DFT results

* FeTiO3F in Cc: r2SCAN+U shear modulus μ 81 GPa, E 211 GPa
* TaNi2TeSe2 in P21/m: r2SCAN+rVV10 average imaginary part of the interband relative permittivity (800–2500 nm) 11
* LiHgI3 in C2/m: rVV10 wavenumber of the lowest-lying optical phonon at the Brillouin zone centre (negative if imaginary) 17.44 cm^-1
* MnFe2(PO4)2·2H2O in P-1: r2SCAN+U mean atomic spin moment of manganese including its induced spin density 5 μB, mean atomic spin moment of iron including its induced spin density 4 μB
* Ta6PdAu in Pm-3: DFT-r2SCAN unscreened Drude plasma energy 3.82 eV, lowest bulk plasmon energy 18.26 eV, LSPR quality factor −ε′/ε″ (λ = 633 nm) 0.07, solar absorptivity of the opaque material 35 %, daylight transmission at 10 nm thickness 13 %, average imaginary part of the interband relative permittivity (800–2500 nm) 58
* CuS2 on Ge(110): DFT-r2SCAN interfacial energy σ 0.20 J/m^2
* Ruddlesden–Popper NaPrTiO4, neutral Pr vacancy (VPr), Pr-rich regime: DFT-r2SCAN change in total magnetic moment excluding 4f moments 1 μB
* ZnSiAs2(110) grown on SrAu2O4(110): r2SCAN+rVV10 interfacial work of separation 2.06 J/m^2, minimum interfacial distance 1.63 Å, dipole-induced potential shift at the interface 0.51 eV
* U5Co3Ni in P3m1: DFT-r2SCAN mass per unit volume 16.99 g/cm3, formation energy ΔE_cp relative to the most competing phases 108 meV/atom, cohesive energy per atom 5.22 eV per atom, DOS(E_F) 1.00 per eV per atom
* C4H12F4O2Te2Sn2 in P-1: SevenNet-0+D3(BJ) (machine-learned potential) mean atomic volume 13 Å^3/atom
* UNi4Al in F-43m, under biaxial strain of +3% in the (001) plane: MACE-MPA-0 (machine-learned potential) wavenumber of the lowest-lying optical phonon at the Brillouin zone centre (negative if imaginary) 39.03 cm^-1
* RbIF8 in P4/nmm: DFT-HSE06 calculated E_g 4.0 eV
* Zn2Fe3RhO8 in R-3m, (01-12) surface, ending in half a plane of Zn over Fe2O4, from the bulk band edges: r2SCAN+U surface electron affinity (EA) 3.9 eV
* Cu2BeSnS4 in I-42m: DFT-r2SCAN ΔE_f -0.6 eV per atom
* Cs3PaSe8 in I-42m: r2SCAN+rVV10 electron effective mass in the ab plane 8.0 m0, c-axis electron effective mass 11 m0
* MnCuGa in P63/mmc: DFT-PBEsol mean atomic volume 13 Å^3/atom
* Nb4InC2N in P-6m2: DFT-r2SCAN bulk modulus B 210 GPa
* Bi2S2ICl in Pmm2, (012) facet: r2SCAN+D4 surface energy σ 0.2 J/m^2
* CoTeS in Pmn21: MACE-MPA-0 (machine-learned potential) Debye temperature derived from elastic moduli 353.1 K
* SrZrTeO6 in P-31c: DFT-r2SCAN highest phonon frequency ω_max 720 cm^-1, frequency of the uppermost LO branch as q → 0 720 cm^-1, mean phonon frequency 364 cm^-1, Debye temperature Θ_D based on the mean phonon frequency ⟨ω⟩ 698 K, width of the widest forbidden frequency range between phonon bands 68 cm^-1, vibrational zero-point energy 67.7 meV/atom
* La3Rh2 in R-3: DFT-r2SCAN elastic stiffness constant C15 2.9 GPa
* TiGaPt10P2 in I4/mmm: DFT-r2SCAN mass per unit volume 16.66 g/cm3, mean NN distance 2.539 Å, lattice parameter a 5.563 Å, cell length c 13.72 Å, mean Ga-site bond distance (CN = 12) 2.796 Å
* Mn2C in P-31m: DFT-r2SCAN mass per unit volume 6.50 g/cm3
* Hf3FeRh2GaAl2 in Imm2: DFT-r2SCAN Fe local moment 2.14 μB